DFT results

| formula | space group | case | functional | remark | result |
|---|---|---|---|---|---|
| monoclinic Y3InGa3 | C2/m | - | r2SCAN | - | field gradient Vzz (In) 6.03 ×10²¹ V/m²; field gradient's asymmetry (In) 0.90; quadrupole coupling size (In) 113 MHz; highest NQR line (In) 17.5 MHz |
| orthorhombic SrAu4Si2 | Cmmm | - | r2SCAN | - | unscreened plasma energy of free electrons 5.85 eV; least unscreened plasma energy over polarisations 5.54 eV; lowest plasmon 12.85 eV; plasmonic quality −ε1/ε2 at 633 nm 0.02; sunlight absorbed by an opaque piece 39 %; daylight through a 10 nm film 29 % |
| La5Ge2Te2 | Cmce | - | r²SCAN+rVV10 | - | electrons per atom (filled shells, Ge 4p) 2.9; band centre from the Fermi level (filled shells, Ge 4p) -1.79 eV; electrons per atom (filled shells, Te 5s) 1.6; band centre from the Fermi level (filled shells, Te 5s) -12.03 eV; electrons per atom (filled shells, Te 5p) 4.4; band centre from the Fermi level (filled shells, Te 5p) -3.84 eV |
| tetragonal Ti5MoZn4 | P4/mmm | - | r2SCAN | - | volume 15.6 Å³/atom |
| monoclinic Sr3TeO6 | P2_1/c | at 300 K | r2SCAN | - | median free path (heat carriers) 20 nm; median speed (heat carriers) 2.9 km/s; median lifetime (heat carriers) 5.9 ps |
| orthorhombic PbGe2Si2 | Imm2 | - | PBEsol | - | elastic Debye temperature 284.8 K |
| monoclinic SrCO3 | P2_1/m | - | r2SCAN | - | rms displacement along one axis at 298 K (Sr) 0.092 Å; rms displacement along one axis at 298 K (C) 0.092 Å; rms displacement along one axis at 298 K (O) 0.120 Å |
| orthorhombic Y2Zn2Al | Immm | - | r2SCAN | - | mean Bader basin volume (Y) 17.9 Å³; mean Bader basin volume (Zn) 25.1 Å³; mean Bader basin volume (Al) 21.1 Å³ |
| rhombohedral SbAt3 | R-3 | two-dimensional crystal, 3 layers | r²SCAN+D3(BJ) | - | computed smallest direct gap 1.803 eV |
| W (111) [Im-3m] on CuS (0001) [P6_3/mmc] | - | - | r²SCAN+rVV10 | - | work of separation 4.02 J/m²; shortest distance across 2.27 Å; contact potential 0.566 eV |
| tetragonal KNaMoO2F4 | P4/nmm | conduction electrons | r²SCAN + SOC | The electrons are so heavy that they may hop rather than move in bands, which the calculation assumes | Seebeck coefficient at 300 K (doping 1e+18 per cm³) -779 μV/K; Seebeck coefficient at 300 K (doping 1e+19 per cm³) -581 μV/K; Seebeck coefficient at 300 K (doping 1e+20 per cm³) -382 μV/K; Seebeck coefficient at 300 K (doping 1e+21 per cm³) -183 μV/K |
| tetragonal Ni9Sn2S2 | I-4m2 | - | HSE06 | - | computed band gap 0.00 eV |
| tetragonal SrSc2Ni3 | P4/mmm | - | r2SCAN | - | quadrupole coupling size (Sc) 11.2 MHz; highest NQR line (Sc) 2.41 MHz |
| IrAsSe | Pca21 | electrons | HSE06 + SOC | - | Seebeck coefficient at 600 K (doping 1e+18 per cm³) -539 μV/K; Seebeck coefficient at 600 K (doping 1e+19 per cm³) -342 μV/K; Seebeck coefficient at 600 K (doping 1e+20 per cm³) -164 μV/K; Seebeck coefficient at 600 K (doping 1e+21 per cm³) -90 μV/K |
| I-4 Ni3P(110) on Fm-3m LiH(100) | - | - | r²SCAN+rVV10 | - | shortest distance across 1.59 Å; interface dipole 2.31 eV |
| triclinic BaCu2Te2Se6 | P-1 | - | r²SCAN+rVV10 | - | elastic constant (C45) -6.3 GPa; elastic constant (C46) -2.6 GPa; elastic constant (C56) 4.0 GPa |